Computed values

HSE06 run on K4(H2P2O7)2·H2O (C2/c), Cl on O's site, site 4e at 0 0.5 0.25 finished: charge-state transition level (+/-) referenced to the VBM = 4.28 eV, charge-state transition level (+/-) under the CBM = 2.83 eV
HSE06 run on 4H-SiC (P63mc), substitutional vanadium impurity at the Si site paired with a C vacancy defect finished: charge-state transition level (2+/+) referenced to the VBM = 0.31 eV, charge-state transition level (2+/+) under the CBM = 2.83 eV, charge-state transition level (+/0) referenced to the VBM = 1.47 eV, charge-state transition level (+/0) under the CBM = 1.67 eV, charge-state transition level (0/-) referenced to the VBM = 1.68 eV, charge-state transition level (0/-) under the CBM = 1.46 eV
r2SCAN with HSE06 band edges run on rhombohedral NaErS2 (R-3m), native S interstitial (remark: 4f levels left out) finished: charge-state transition level (2+/+) referenced to the VBM = 0.30 eV, charge-state transition level (2+/+) under the CBM = 2.95 eV, charge-state transition level (+/0) referenced to the VBM = 0.55 eV, charge-state transition level (+/0) under the CBM = 2.71 eV, charge-state transition level (0/2-) referenced to the VBM = 3.07 eV, charge-state transition level (0/2-) under the CBM = 0.18 eV
DD-RSH-CAM run on orthorhombic MgZn3O4 (Pmn21), H interstitial (remark: further charges may be stable) finished: charge-state transition level (+/-) referenced to the VBM = 4.75 eV, charge-state transition level (+/-) under the CBM = 0.14 eV
r2SCAN run on sphalerite-type CdTe, Ag-vacancy pair (Ag(Cd)–Vac(Te)) finished: charge-state transition level (+/-) referenced to the VBM = 0.98 eV
r2SCAN with HSE06 band edges run on tetragonal CaCuN (P42/mmc), H interstitial finished: charge-state transition level (+/-) referenced to the VBM = 1.02 eV, charge-state transition level (+/-) under the CBM = 0.36 eV
DD-RSH-CAM run on quartz (SiO2) (P3221), O vacancy defect (remark: further charges may be stable) finished: charge-state transition level (2+/0) referenced to the VBM = 4.55 eV, charge-state transition level (2+/0) under the CBM = 6.39 eV
HSE06 run on β-Ga2O3, Ge-Zr pair (Ge(Ga)–Zr(Ga)) (remark: at or just beyond a band edge in HSE06) finished: charge-state transition level (2+/0) referenced to the VBM = 4.19 eV, charge-state transition level (2+/0) under the CBM = -0.01 eV
HSE06 run on cubic Hf3GeO8 (P-43m), substitutional N impurity at the O site, Wyck. 4e, frac. coords [0.2, 0.2, 0.2] finished: charge-state transition level (3+/2+) referenced to the VBM = 0.94 eV, charge-state transition level (3+/2+) under the CBM = 5.16 eV, charge-state transition level (2+/+) referenced to the VBM = 1.51 eV, charge-state transition level (2+/+) under the CBM = 4.59 eV, charge-state transition level (+/-) referenced to the VBM = 1.82 eV, charge-state transition level (+/-) under the CBM = 4.28 eV
r2SCAN with HSE06 band edges run on cubic SrY2O4 (Fd-3m), H interstitial finished: charge-state transition level (+/-) referenced to the VBM = 3.67 eV, charge-state transition level (+/-) under the CBM = 1.61 eV
r2SCAN+rVV10 with HSE06 band edges run on MgGeSb2 (I-42d), interstitial H finished: charge-state transition level (+/-) referenced to the VBM = 0.51 eV, charge-state transition level (+/-) under the CBM = 0.49 eV
DD-RSH-CAM run on GaNbO4 (C2/m), O vacancy, site 4i at 0.14 0 0.02 finished: charge-state transition level (2+/0) referenced to the VBM = 4.61 eV, charge-state transition level (2+/0) under the CBM = 1.89 eV, charge-state transition level (0/-) referenced to the VBM = 4.72 eV, charge-state transition level (0/-) under the CBM = 1.78 eV
DD-RSH-CAM run on cubic RhSbSe (P213), substitutional I impurity at the Se site (remark: further charges may be stable) finished: charge-state transition level (+/0) referenced to the VBM = 0.96 eV, charge-state transition level (+/0) under the CBM = 0.05 eV
HSE06 run on α-Al2O3 (R-3c), Si on Al's site next to Si on Al's site finished: charge-state transition level (2+/2-) referenced to the VBM = 6.42 eV, charge-state transition level (2+/2-) under the CBM = 1.69 eV
r2SCAN+rVV10 with HSE06 band edges run on rhombohedral RbYS2 (R-3m), substitutional Ba impurity at the Rb site finished: charge-state transition level (+/0) referenced to the VBM = 3.20 eV, charge-state transition level (+/0) under the CBM = 0.07 eV
r2SCAN with HSE06 band edges run on orthorhombic ZnSn2O5 (Cmcm), substitutional Fe impurity at the Sn site (remark: further charges may be stable) finished: charge-state transition level (+/0) referenced to the VBM = 0.92 eV, charge-state transition level (+/0) under the CBM = 1.82 eV, charge-state transition level (0/-) referenced to the VBM = 1.64 eV, charge-state transition level (0/-) under the CBM = 1.10 eV